Calculated properties

formula; space group; functional; result
Ga4PAs3; Pmm2; DFT (PBEsol); volume of the unit cell (8 atoms) 175.9 Å³
BrCl3Li4; R-3m, no. 166; DFT (PBE); "unit cell volume (hexagonal axes) 431.7 Å³; number of formula units Z 3"
Cu2HgTiSe4; P-42m; r2SCAN meta-GGA; volume of the unit cell (8 atoms) 201.1 Å³
Cu3Ag3O2; P1; HSE12; "cell volume 106.4 Å³; number of atoms in the cell 8"
TbCr6Ge6; Amm2; r2SCAN meta-GGA; "volume of the unit cell (26 atoms) 412.1 Å³; volume per atom 15.85 Å³"
Ag3FrRb2Sb2; R-3m, no. 166; r2SCAN meta-GGA; "cell volume V (hexagonal axes) 847.7 Å³; number of formula units Z 3; volume per atom 35.32 Å³"
HgPbSn2Te4; P2/m, no. 10; DFT-LDA; unit cell volume (8 atoms) 238.9 Å³
IrSi2; Pnnm, no. 58; r2SCAN meta-GGA; "unit cell volume (6 atoms) 93.40 Å³; volume per atom 15.57 Å³"
CuAl; Pm-3m; rSCAN; "unit cell volume (2 atoms) 25.87 Å³; volume per atom 12.93 Å³"
rock salt lanthanum monotelluride; -; r2SCAN meta-GGA; "unit cell volume 273.5 Å³; number of atoms in the cell 8; volume per atom 34.19 Å³"
CaO6SrTi2; Pmm2, no. 25; MACE-MPA-0 (machine-learned potential); "unit-cell volume 122.4 Å³; number of formula units Z 1"
As2LaMgNi2; P-3m1, no. 164; DFT (PBEsol); volume of the conventional unit cell (6 atoms) 101.4 Å³